r²SCAN predicts that the 121Sb Mössbauer spectrum of SrV2SbO8 (space group C2/m) has a Sb isomer shift δ (vs. InSb) of 2.08 mm/s, a nuclear quadrupole coupling constant of antimony of 1.88 mm/s, an electric field gradient Vzz at Sb of -4.28 ×10²¹ V/m² and an asymmetry parameter of the electric field gradient at Sb of 0.13.